Calculated properties

At the HSE06+BSE level, monoclinic ordered In₀.₅Ga₀.₅AsO₄ (C2) shows a binding energy of the lowest direct exciton of 0.985 eV and a refractive index at 589 nm with excitons of 1.784. At the r²SCAN level, Sc6GeS5 (C2/m) shows a states at the Fermi level of 0.43 per eV per atom. According to r²SCAN, zinc blende MgSe (-2.25% biaxial strain in the (110) plane, other dimensions held) has an energy relative to the unstrained cell of 10.15 meV/atom and a mean in-plane stress, positive in tension of -2.810 GPa. At the r²SCAN level, Pt15ZnSn4 (P4/mmm) shows a states at Fermi level with spin-orbit coupling of 0.37 per eV per atom.